Calculated properties

r2SCAN+rVV10 predicts that Zr3O5Te (No. 59) has a density of 6.38 g/cm³, an energy above competing phases of 37 meV/atom and a cohesive energy of 7.16 eV/atom.
r2SCAN+U predicts that CuNiF6 (No. 2) has a density of 4.55 g/cm³ and an energy above competing phases of 27 meV/atom.
PBE predicts that CrIr (P4/mmm) has a density of 14.54 g/cm³, an energy above competing phases of 285 meV/atom, a cohesive energy of 5.68 eV/atom and a states at Fermi level of 1.06 per eV per atom.
r²SCAN gives TlHgF3 (No. 160) a density of 8.31 g/cm³ and a cohesive energy of 2.76 eV/atom.
r²SCAN predicts that TaNiSi (No. 62) (without spin polarization) has a density of 11.19 g/cm³, a cohesive energy of 6.47 eV/atom and a states at Fermi level of 0.526 per eV per atom.
Measurements on Zr (P6/mmm) find a density of 6.59 g/cm³ (ω) and a = 5.039, c = 3.136 Å (ω). PBEsol gives omega-Zr a density of 6.827 g/cm³, a mean distance to the nearest neighbour of 2.950 Å, a lattice constant a of 4.969 Å, a lattice constant c of 3.113 Å and a mean distance from the Zr site to its first shell of neighbours of 3.173 Å.
In the lab, CaHPO4·2H2O (Cc) shows a density of 2306 kg/m³ (289 K). r2SCAN+rVV10 gives CaHPO4·2H2O (Cc) a density of 2.40 g/cm³, an energy above competing phases of -2 meV/atom and a cohesive energy of 4.57 eV/atom.
r2SCAN+D4 predicts that Hg9O8F2 (No. 2) (without spin polarization) has a density of 10.33 g/cm³.
r²SCAN gives NiPdP2S2 (P21) a density of 4.82 g/cm³, an energy above competing phases of 49 meV/atom and a cohesive energy of 4.01 eV/atom.
r2SCAN+rVV10 predicts that CsAs3O6 (No. 164) has a density of 4.11 g/cm³ and a cohesive energy of 4.11 eV/atom.
r²SCAN predicts that Na2ZnGe (No. 194) has a density of 3.56 g/cm³, a cohesive energy of 2.07 eV/atom and a states at Fermi level of 0.06 per eV per atom.
r²SCAN predicts that NbRh (P4/mmm) has a density of 10.39 g/cm³, an energy above competing phases of 0 meV/atom, a cohesive energy of 6.36 eV/atom and a states at Fermi level of 0.79 per eV per atom.
PBE gives Y2GeTe (No. 141) a density of 5.67 g/cm³, an energy above competing phases of 39 meV/atom, a cohesive energy of 4.81 eV/atom and a states at Fermi level of 0.16 per eV per atom.
r²SCAN predicts that RbGaH2 (No. 62) has a density of 3.29 g/cm³, an energy above competing phases of -41 meV/atom and a cohesive energy of 2.37 eV/atom.
r2SCAN+U+rVV10 gives Rb3Fe2Br2Cl7 (C2/m) a density of 3.44 g/cm³.
PBE predicts that Ba2Zn3Se (No. 166) has a density of 4.80 g/cm³, an energy above competing phases of 105 meV/atom, a cohesive energy of 2.35 eV/atom and a states at Fermi level of 0.34 per eV per atom.
r²SCAN gives CsRuIrAs2 (No. 131) a density of 7.86 g/cm³, an energy above competing phases of -56 meV/atom, a cohesive energy of 4.55 eV/atom and a states at Fermi level of 0.22 per eV per atom.
r²SCAN gives BaLaF5 (No. 109) a density of 5.80 g/cm³, an energy above competing phases of 39 meV/atom and a cohesive energy of 5.82 eV/atom.
r2SCAN+U predicts that Tl2FeVF6 (No. 71) has a density of 7.12 g/cm³ and an energy above competing phases of 13 meV/atom.
r²SCAN gives BeVO2(AsO4) (No. 1) a density of 2.60 g/cm³, an energy above competing phases of 61 meV/atom and a cohesive energy of 5.22 eV/atom.
r²SCAN gives V2Ni3Si (No. 166) a density of 7.21 g/cm³, an energy above competing phases of -6 meV/atom, a cohesive energy of 5.09 eV/atom and a states at Fermi level of 0.95 per eV per atom.
r²SCAN gives Y3Ir8B6 (Fmmm) a density of 13.46 g/cm³, a cohesive energy of 7.08 eV/atom and a states at Fermi level of 0.16 per eV per atom.
When KIO4 (I41/a) is measured, the density is 3.618 g/cm³ (tetragonal, H0_4). PBE predicts that tetragonal scheelite KIO4 has a density of 3.41 g/cm³, an energy above competing phases of 91 meV/atom and a cohesive energy of 3.12 eV/atom.
r2SCAN+rVV10 gives Y4P3 (Cmmm) a density of 4.24 g/cm³, an energy above competing phases of 27 meV/atom, a cohesive energy of 5.59 eV/atom and a states at Fermi level of 0.44 per eV per atom.
r²SCAN predicts that Ta3Mo3BP2 (No. 189) has a density of 11.88 g/cm³, an energy above competing phases of -6 meV/atom, a cohesive energy of 6.65 eV/atom and a states at Fermi level of 0.17 per eV per atom.
In the lab, Zn2P2S6 (C2/m) shows a density of 3.207 g/cm³ (monoclinic, calculated from X-ray cell). PBEsol gives Zn2P2S6 (No. 12) a density of 3.19 g/cm³.
r2SCAN+rVV10 gives Hg2Zn2(SO4)3 (No. 5) (without spin polarization) a density of 5.53 g/cm³ and a cohesive energy of 3.94 eV/atom.
r²SCAN predicts that LiBePO4 (No. 82) has a density of 2.67 g/cm³ and a cohesive energy of 5.55 eV/atom.
r²SCAN predicts that Hf3CuH4 (No. 123) has a density of 11.70 g/cm³, an energy above competing phases of 28 meV/atom, a cohesive energy of 4.47 eV/atom and a states at Fermi level of 0.36 per eV per atom.
r2SCAN+D4 gives AsOBr (No. 4) a density of 3.92 g/cm³ and an energy above competing phases of 1 meV/atom.
r2SCAN+rVV10 gives Cs9Cr2P4H5 (No. 12) a density of 3.70 g/cm³ and a cohesive energy of 2.39 eV/atom.
In the lab, Cs2S2O6 (hexagonal K1_2, P6322) shows a density of 3.49 g/cm³. r2SCAN+rVV10 predicts that Cs2S2O6 (No. 186) has a density of 3.68 g/cm³, an energy above competing phases of 21 meV/atom and a cohesive energy of 4.31 eV/atom.